We ran r2SCAN meta-GGA on Co<sub>2</sub>Be<sub>9</sub>Al (P-4m2) and found that its logarithmic average phonon frequency ω<sub>log</sub> in r2SCAN is 45.0 meV and its r2SCAN product λ⟨ω²⟩ of EPC constant and mean square phonon frequency is 731 meV². We ran r2SCAN meta-GGA on NbTc<sub>2</sub>Ge (Fm-3m) and found that its logarithmic average phonon frequency ω<sub>log</sub> in r2SCAN is 20.1 meV and its r2SCAN product λ⟨ω²⟩ of EPC constant and mean square phonon frequency is 112 meV².